Simulation summary

hexagonal CrTb6SbTe [P-6], j: 0.8, double counting: fixed, bands: r2scan, kelvin: 600 by r2SCAN+DMFT at 600 K with J = 0.8 eV and a fixed double counting, paramagnetic (remark: 4f levels left out; 4f moments left out) → paramagnet's gap by DMFT 0.0 eV, paramagnet's largest lasting local moment along one axis by DMFT 2.30 μB, largest instantaneous local moment along one axis by DMFT 3.14 μB
trigonal MnPo2 [P-3m1], double counting: fixed, kelvin: 600 by r2SCAN+DMFT at 600 K with a fixed double counting, paramagnetic → paramagnet's gap by DMFT 0.0 eV, paramagnet's largest lasting local moment along one axis by DMFT 3.37 μB, largest instantaneous local moment along one axis by DMFT 3.57 μB
hexagonal TiC6 [P6/mmm], double counting: fixed, bands: r2scan, kelvin: 600 by r2SCAN+DMFT at 600 K with a fixed double counting, paramagnetic → paramagnet's gap by DMFT 0.0 eV, largest instantaneous local moment along one axis by DMFT 1.73 μB
tetragonal Sn7Fe5 [I4mm] by PBEsol+DMFT at 600 K with a fixed double counting, paramagnetic → paramagnet's gap by DMFT 0.0 eV, mass enhancement by DMFT 3.35, electronic heat capacity coefficient γ by DMFT, per formula unit 127.1 mJ/(mol K²), largest instantaneous local moment along one axis by DMFT 2.22 μB, paramagnet's largest lasting local moment along one axis by DMFT 1.60 μB
Mn3Ru [Immm], double counting: fixed, bands: r2scan, kelvin: 600 by r2SCAN+DMFT at 600 K with a fixed double counting, paramagnetic → paramagnet's gap by DMFT 0.0 eV, lasting local moment by DMFT 2.84 μB, largest instantaneous local moment along one axis by DMFT 3.22 μB
NiPd7 [Fm-3m] by PBEsol+DMFT at 600 K with a fixed double counting, paramagnetic → paramagnet's gap by DMFT 0.0 eV, largest instantaneous local moment along one axis by DMFT 1.06 μB, paramagnet's largest lasting local moment along one axis by DMFT 0.84 μB
Cr6PdGa4 [I4/mmm], double counting: fixed, bands: pbesol, kelvin: 600 by PBEsol+DMFT at 600 K with a fixed double counting, paramagnetic → paramagnet's gap by DMFT 0.0 eV, mass enhancement by DMFT 1.88, electronic heat capacity coefficient γ by DMFT, per formula unit 57.6 mJ/(mol K²), paramagnet's largest lasting local moment along one axis by DMFT 0.92 μB, largest instantaneous local moment along one axis by DMFT 2.33 μB
orthorhombic Ni2Co2MgY [Imm2] by PBEsol+DMFT at 600 K with a fixed double counting, paramagnetic → paramagnet's gap by DMFT 0.0 eV, mass enhancement by DMFT 1.87, electronic heat capacity coefficient γ by DMFT, per formula unit 40.0 mJ/(mol K²), largest instantaneous local moment along one axis by DMFT 1.52 μB, paramagnet's largest lasting local moment along one axis by DMFT 0.64 μB
monoclinic Co2Te3 [C2/m], double counting: fixed, bands: pbesol, kelvin: 600 by PBEsol+DMFT at 600 K with a fixed double counting, paramagnetic → paramagnet's gap by DMFT 0.0 eV, mass enhancement by DMFT 1.98, electronic heat capacity coefficient γ by DMFT, per formula unit 12.1 mJ/(mol K²), paramagnet's largest lasting local moment along one axis by DMFT 0.94 μB, largest instantaneous local moment along one axis by DMFT 1.58 μB
monoclinic V3KSe3 [P21/m] by PBEsol+DMFT at 600 K with a fixed double counting, paramagnetic → paramagnet's gap by DMFT 0.0 eV, mass enhancement by DMFT 2.30, electronic heat capacity coefficient γ by DMFT, per formula unit 39.2 mJ/(mol K²), largest instantaneous local moment along one axis by DMFT 2.13 μB, paramagnet's largest lasting local moment along one axis by DMFT 1.10 μB
orthorhombic Pd5CoSb3 [Amm2], double counting: fixed, bands: r2scan, kelvin: 600 by r2SCAN+DMFT at 600 K with a fixed double counting, paramagnetic → paramagnet's gap by DMFT 0.0 eV, mass enhancement by DMFT 1.10, paramagnet's largest lasting local moment along one axis by DMFT 0.10 μB, largest instantaneous local moment along one axis by DMFT 1.36 μB
orthorhombic FeCrZr [Cmcm], double counting: fixed, kelvin: 600 by PBEsol+DMFT at 600 K with a fixed double counting, paramagnetic → paramagnet's gap by DMFT 0.0 eV, mass enhancement by DMFT 1.80, electronic heat capacity coefficient γ by DMFT, per formula unit 23.2 mJ/(mol K²), lasting local moment by DMFT 0.80 μB, instantaneous local moment by DMFT 2.29 μB